Computed values

Within PET-OMAD-S (machine-learned potential), rock-salt SrSe is found to have a unit cell volume of 238.0 Å³ and a number of formula units Z of 4.

Sc3TlC (space group Pm-3m) was studied in SCAN, where its unit cell volume equals 92.35 Å³ and its number of formula units Z equals 1.

Within r²SCAN, LiAlO2 (space group I41/amd) is found to have a unit cell volume (16 atoms) of 124.2 Å³.

orthorhombic Ga3AlCo4Y2 (space group Amm2) was studied in PBEsol, where its unit cell volume equals 312.2 Å³, its number of formula units Z equals 2 and its volume per atom equals 15.61 Å³.

Within PBEsol, rhombohedral Al7Pd2Y3 (space group R-3m) is found to have a unit cell volume (hexagonal axes, Z = 3) of 666.3 Å³ and a volume per atom of 18.51 Å³.

Within GFN1-xTB (tight binding), trigonal InAsAlP3 (space group P3m1) is found to have a unit cell volume of 133.5 Å³ and a number of atoms in the cell of 6.

orthorhombic VTiO4 (space group Cmmm) was studied in MACE-MPA-0 (machine-learned potential), where its unit cell volume equals 127.0 Å³ and its number of atoms in the cell equals 12.

Within r2SCAN+D3(BJ), orthorhombic GaIn5Sb6 (space group C222) is found to have a unit cell volume (24 atoms) of 804.8 Å³.

Within r²SCAN, cubic PtFe3C (space group Pm-3m) is found to have a unit cell volume (Z = 1) of 57.70 Å³ and a volume per atom of 11.54 Å³.

Na2CdBr4 (space group Cmmm) was studied in r2SCAN+rVV10, where its unit cell volume (Z = 2) equals 395.5 Å³ and its volume per atom equals 28.25 Å³.

cubic Ag3LiBr4 (space group Pm-3m) was studied in PBEsol, where its unit cell volume (Z = 1) equals 179.8 Å³.

Within r2SCAN+rVV10, tetragonal TaVO4 (space group I4_1md) is found to have a unit cell volume (Z = 4) of 263.1 Å³.

Within SevenNet-0 (machine-learned potential), GeSiO4 (space group C2) is found to have a unit cell volume of 391.9 Å³ and a number of formula units Z of 4.

Within N12, orthorhombic GaInP2 (space group Cmmm) is found to have a unit cell volume of 375.4 Å³ and a number of formula units Z of 4.

Within rMS-RPBEl, tetragonal ZnAu2Cu (space group P4/mmm) is found to have a unit cell volume of 59.61 Å³ and a number of atoms in the cell of 4.

Within PBEsol, orthorhombic GaNi2La2 (space group Cmmm) is found to have a unit cell volume of 206.3 Å³ and a number of formula units Z of 2.

orthorhombic Al3Au5 (space group Cmmm) was studied in PBEsol, where its unit cell volume (Z = 2) equals 259.5 Å³ and its volume per atom equals 16.22 Å³.

Within PBEsol0, rhombohedral BiGaMg2O6 (space group R3) is found to have a unit cell volume (hexagonal axes) of 319.0 Å³ and a number of formula units Z of 3.

Within r²SCAN, tetragonal GaZn2AgS4 (space group I-42m) is found to have a unit cell volume (Z = 2) of 328.0 Å³ and a volume per atom of 20.50 Å³.

Within N12, orthorhombic Hf2O (space group Pnnm) is found to have a unit cell volume (6 atoms) of 88.79 Å³.

Within r2SCAN-L, W2Pd12InGa (space group I4/mmm) is found to have a unit cell volume of 493.1 Å³ and a number of formula units Z of 2.

monoclinic Ag3KRb2C6 (space group C2/m) was studied in r²SCAN, where its unit cell volume equals 620.4 Å³ and its number of formula units Z equals 2.

SrGe4 (space group I4/mmm) was studied in r²SCAN, where its unit cell volume (10 atoms) equals 226.3 Å³.

Within r²SCAN, hexagonal Ti2Ge (space group P6_3/mmc) is found to have a unit cell volume of 93.72 Å³ and a number of formula units Z of 2.

Within PET-OMat-S (machine-learned potential), Cr2MoCu12 (space group I4/m) is found to have a unit cell volume of 375.0 Å³ and a number of formula units Z of 2.

orthorhombic CuCsSe (space group Cmcm) was studied in PBE0+SOC, where its unit cell volume (Z = 4) equals 452.4 Å³.

Within rVV10, tetragonal AgMgSr2 (space group P4mm) is found to have a unit cell volume (4 atoms) of 133.0 Å³.

monoclinic Mo5SrO8 (space group P2_1/c) was studied in r²SCAN, where its unit cell volume equals 653.0 Å³, its number of atoms in the cell equals 56 and its volume per atom equals 11.66 Å³.

cubic AlGdF6 (space group Fm-3m) was studied in r²SCAN, where its unit cell volume (Z = 4) equals 520.3 Å³.

cubic PdSe2 (space group Pa-3) was studied in r²SCAN, where its unit cell volume (12 atoms) equals 242.7 Å³ and its volume per atom equals 20.22 Å³.

Heusler ScCu2Ga (space group Fm-3m) was studied in PBEsol, where its unit cell volume (16 atoms) equals 227.1 Å³.

Heusler Ni2VSn (space group Fm-3m) was studied in PBE, where its unit cell volume (16 atoms) equals 222.4 Å³ and its volume per atom equals 13.90 Å³.